## double perovskite Sr2CuOsO6
DFT-r2SCAN results
conventional cell volume: 245.4 Å³
number of formula units Z: 2

## triclinic BaAsP2 in P-1, triclinic
PET-OMAD-S (machine-learned potential) results
cell volume (8 atoms): 199.9 Å³

## rhombohedral NiCu5 in R32, rhombohedral
DFT-HSE06 results
cell volume V (hexagonal axes): 210.4 Å³
number of atoms in the cell: 18

## tetragonal CuZr2Sb3 in P-4m2, tetragonal
DFT-r2SCAN results
unit cell volume (6 atoms): 133.1 Å³

## TaOs3SiB in P-62m
DFT-r2SCAN results
volume of the conventional unit cell: 229.3 Å³
number of atoms in the cell: 18

## ZrTiAl4 in F-43m
DFT-r2SCAN results
cell volume V: 402.0 Å³
number of formula units Z: 4

## NbMo2 in P-3m1
DFT-PBEsol results
unit cell volume (3 atoms): 47.86 Å³

## rhombohedral Ge9Si in R3m, rhombohedral
PET-OMat-S (machine-learned potential) results
cell volume V (hexagonal axes): 706.0 Å³
number of formula units Z: 3
volume per atom: 23.53 Å³

## orthorhombic ScSbTe3 in Fddd, orthorhombic
DFT-HSE06 results
volume of the unit cell: 2627 Å³
number of atoms in the cell: 80

## NiAs-type TiS
DFT-r2SCAN results
cell volume V (Z = 2): 61.00 Å³
volume per atom: 15.25 Å³

## orthorhombic SrCaPt2Ga in Imm2, orthorhombic
DFT-PBEsol results
volume of the conventional unit cell (Z = 2): 218.7 Å³
volume per atom: 21.87 Å³

## monoclinic LuHTeSe in Pm, monoclinic
HSE06+D3 results
unit cell volume (8 atoms): 211.8 Å³